Computed values

formula & space group & system & theory & result \\
\hline
MgSc2Zn & Fm-3m & Li substituting for Zn, 1 in 8 & r2SCAN meta-GGA & lattice constant a 6.935 Å; mean distance from the doped site to its 8 nearest neighbours 3.046 Å; change in volume per atom 1.207 % \\
MgSiAsP & Cc & at 600 K & r2SCAN meta-GGA & median free path (heat carriers) 93 nm; median speed (heat carriers) 3.4 km/s; median lifetime (heat carriers) 22 ps \\